TiSi (titanium monosilicide) [#65] (-2.4% [001] uniaxial strain) was studied in PET-MAD-S 1.6 (machine-learned potential), where its lowest zone-center optical phonon frequency (negative if imaginary) equals 153.1 1/cm. Within DFT-r2SCAN, TiBeC [#194] is found to have a density of 4.42 g/cm3, an atomization energy per atom of 5.99 eV atom⁻¹ and a density of states at the Fermi level of 0.148 per eV per atom. MgHg2Te3 [#156] was studied in DFT-PBEsol, where its bulk modulus B0 equals 40 GPa. Within DFT-PBE, MgIrPdIn [F-43m] is found to have a volume per atom of 16.6 Å³ per atom. Zr2Pt [#227] was studied in DFT-r2SCAN, where its ΔHf equals -0.79 eV atom⁻¹. ScPt2Al [#225] was studied in DFT-PBE, where its volume per atom equals 16.3 Å³ per atom. Within DFT-PBE, U2NiSb4 [P-4m2] is found to have a density of 9.97 g/cm3, an energy above the lowest-energy combination of other phases of -30 meV atom⁻¹, an atomization energy per atom of 4.37 eV atom⁻¹ and a density of states at the Fermi level of 1.78 per eV per atom. B1 sodium iodide (1 GPa) was studied in DFT-PBEsol, where its electron effective mass equals 0.25 m₀. Within DFT-r2SCAN, TiRhAl2 [#123] is found to have a lowest zone-center optical phonon frequency (negative if imaginary) of 152.3 1/cm, an e-ph resistivity at room temperature (I ∥ ab) of 20.17 μΩ·cm, a 300 K lattice-scattering resistivity along c of 31.76 μΩ·cm, a λep of 0.502 and an electronic MFP λe (T = 300 K) of 5.704 nm. Within G₀W₀@r2SCAN, MnB2O4 [#82] (start: r²SCAN) is found to have a G₀W₀(r²SCAN) bandgap of 6.84 eV, a spin-conserving Eg^dir (G0W0/r²SCAN) of 7.09 eV, an energy separation between spin-up and spin-down conduction band edges from one-shot GW on r2SCAN of 0.00 eV and a spin splitting ΔE_VBM (G₀W₀/r²SCAN) of 0.00 eV. InAlP2 [#156] ((0001) in-plane biaxial strain of +1.6%, no out-of-plane cell relaxation) was studied in MACE-MPA-0 (machine-learned potential), where its strain energy per atom equals 7.307 meV atom⁻¹ and its avg. in-plane stress (+ = tension) equals 3.003 GPa. Within DFT-r2SCAN, Sr3CdZn5O9 [#9] is found to have a calculated Eg^dir of 1.62 eV. PtSnBr6 [R-3] was studied in vdW-DF-cx, where its total magnetic moment per atom equals 0.00 μB/atom. Within DFT-PBE, CrNbO4 (chromium orthoniobate) [#30] is found to have a density of 5.29 g/cm3, an energy above the lowest-energy combination of other phases of 27 meV atom⁻¹ and an atomization energy per atom of 6.29 eV atom⁻¹. Within DFT-r2SCAN, Mg5HgS6 [#156] is found to have a directionally averaged hole effective mass (harmonic mean) of 0.548 m₀. FeTaO4 (iron orthotantalate) [#109] was studied in a study of an altermagnet's splitting in HSE06 (with r2SCAN+U's k-mesh correction) (remark: from a coarse k-mesh), where its HSE06 mean altermagnetic band splitting equals 0.119 eV. Within PET-OMAD, anharmonic (SCPH) (on a structure that the potential relaxed and DFT didn't), Cs2RbKO4 [P-6m2] (temperature: 300) is found to have a MLIP-based SCPH lowest static phonon frequency of the superlattice at room temperature of 11 1/cm, a static frequency of the softest cell-doubling mode at room temperature (SCPH, machine-learned potential) of 11 1/cm, a lattice anharmonicity σ from SCPH calculations at room temperature with a machine-learned force field of 0.37, a vibrational free energy F_vib at room temperature (SCPH, ML potential) of -32.3 meV atom⁻¹ and a dynamical stabilization temperature (SCPH, machine-learned potential) of 120 K. Ba6Ge [#162] was studied in DFT-r2SCAN, where its hyperbolic bandwidth equals 0.00 eV, its CIELAB chroma equals 4, its CIELAB L* equals 74, its red–green coordinate a* equals -1, its CIE b* equals 4 and its smallest eigenvalue of the plasma frequency tensor equals 1.12 eV. Within PET-OMat-S (machine-learned potential), CaF2-type PtGa2 (remark: without LO-TO splitting) is found to have a highest phonon wavenumber at q = 0 (without LO–TO splitting) of 151 1/cm. Within DFT-r2SCAN, RbKGe2I6 [#4] is found to have a density of 4.29 g/cm3, an energy above the lowest-energy combination of other phases of 2 meV atom⁻¹ and an atomization energy per atom of 2.57 eV atom⁻¹. Within LDA against the same mixture, ScTiPt2 [#225] (compare: mixture) is found to have an energy above the competing phase assemblage in the local-density approximation of 123 meV atom⁻¹. Within DFT-r2SCAN, ScZr [#221] is found to have a density of 4.79 g/cm3, an energy above the lowest-energy combination of other phases of 193 meV atom⁻¹, an atomization energy per atom of 4.68 eV atom⁻¹ and a density of states at the Fermi level of 2.17 per eV per atom. Zr3Ti2Rh3 [#193] was studied in DFT-r2SCAN (remark: the magnetic order is undecided), where its total magnetic moment per atom equals 0.14 μB/atom. NbCl4 (niobium(IV) chloride) [#12] was studied in DFT-PBE, where its volume per atom equals 31.6 Å³ per atom.